Within r2SCAN, La2MnZnC (space group P4/mmm) is found to have a mean Bader basin volume (La) of 24.0 Å³, a mean Bader basin volume (Mn) of 19.2 Å³, a mean Bader basin volume (Zn) of 29.2 Å³ and a mean Bader basin volume (C) of 15.4 Å³.

glassy Ge₀.₁₁Si₀.₀₇As₀.₁₆Te₀.₆₆ was studied in a learned potential, where its density equals 5.122 g/cm³, its number density equals 29.055 atoms/nm³ and its mean coordination equals 2.612.

Within r²SCAN+rVV10, K2PtAs2 (space group Cmcm) is found to have a rms displacement at 298 K (K, a) of 0.158 Å, a rms displacement at 298 K (K, b) of 0.158 Å, a rms displacement at 298 K (K, c) of 0.157 Å, a rms displacement at 298 K (Pt, a) of 0.191 Å, a rms displacement at 298 K (Pt, b) of 0.114 Å and a rms displacement at 298 K (Pt, c) of 0.107 Å.

NiI₂O₆ (space group No. 4) was studied in r2SCAN, where its field gradient Vzz (Ni) equals 0.71 ×10²¹ V/m², its field gradient's asymmetry (Ni) equals 0.28, its quadrupole coupling size (Ni) equals 2.78 MHz and its highest NQR line (Ni) equals 1.41 MHz.